DFT results

r2SCAN+U+rVV10 shifted to the HSE06 gap run on CsLiCoBr4 (P21/m) finished: long-wavelength refractive index = 1.76, optical dielectric constant = 3.11, 589 nm refractive index = 1.80, Δn (long-wavelength limit) = 0.021, optical birefringence at 589 nm = 0.023, Abbe coefficient = 31
r²SCAN run on Ni4Au2Sn7 (C2/m, No. 12), (100) slab, d_slab = 13.2 Å finished: DOS within ~0.2 eV of E_F = 0.437 states/eV per atom
Meep, on r2SCAN+U with the gap of HSE06 run on Ca3Mn2O7 (Cmc21) finished: polarization extinction ratio (PER) of the wire grid at 193 nm = 31.9 dB, wire-grid transmittance T at λ = 193 nm = 29 %
r²SCAN run on Sc3Zr2Si3 (P63/mcm) finished: real part ε_1 of the complex permittivity for 633 nm light = 4.8, ε″(633 nm) = 18
BLYP run on A15 niobium-germanium finished: ΔH_f = -0.2 eV per atom
r²SCAN run on Ca2Pt9Ga6 (P6/mmm) finished: density of states at the Fermi level = 0.33 per eV per atom
r²SCAN run on Co2RuInN (P4/mmm, No. 123) finished: plasma frequency = 2.18 eV, r.m.s. Fermi speed = 2.45 ×10⁵ m/s, ρ_0 × λ = 28.5 ×10⁻¹⁶ Ω m², smallest intraband plasma frequency = 1.98 eV, largest principal plasma frequency = 2.27 eV, product of resistivity and electron mean free path along the most favourable axis = 27.7 ×10⁻¹⁶ Ω m²
r2SCAN+rVV10 run on Tl4Nd3BiS8 (R-3m, No. 166) finished: average electron effective mass = 0.43 m_0
r²SCAN run on Cr2Ni3Pt4 (C2/m) finished: zz component of the Cr electric-field-gradient tensor in its principal axis system = 0.96 ×10²¹ V/m², magnitude of the Cr quadrupole coupling constant = 3.47 MHz, highest NQR transition frequency for Cr = 1.78 MHz
r²SCAN run on Cs3IrH6 (Fm-3m) finished: average electron effective mass = 0.60 m_0
r²SCAN run on MgFe2RuO6 (R3) finished: ΔH_f = -1.7 eV per atom
r2SCAN+rVV10 run on Ni5SbTe2 (I4/mmm, No. 139), (001) slab, spin polarisation off finished: vacuum work function = 4.4 eV
r2SCAN and r2SCAN+rVV10 run on AgGaGeSe4 (I-4, No. 82) (remark: signs depend on the cell's orientation) finished: EO coefficient r41 = -5.27 pm/V, EO coefficient r63 = -4.24 pm/V, EO coefficient r51 = 1.48 pm/V, EO coefficient r13 = 1.29 pm/V
r2SCAN+rVV10 run on HgIn4As4Se (R3m, No. 160), (11-20) slab, HgIn4As4Se-terminated, with HgIn4As4Se beneath finished: half the trace of the surface stress tensor (tensile positive) = 0.5 N/m
r²SCAN run on Na4GeO4 (P-1) finished: B/G = 1.90, v_l = 5.72 km s⁻¹, transverse sound velocity = 3.18 km s⁻¹, average sound velocity = 3.54 km s⁻¹, Debye temperature (Θ_D) = 444 K, lower limit of lattice thermal conductivity = 1.2 W/m-K
r2SCAN+U run on vanadium dioxide(M) finished: Curie point temperature = 82 K, mean-field transition temperature T_MF = 109 K, Curie-Weiss temperature θ_CW = 109 K, magnon bandwidth W = 106 meV, spin-wave stiffness constant D = 102 meV Å², A_ex = 1.4 pJ/m; vs experiment: Curie-Weiss temperature = -720 K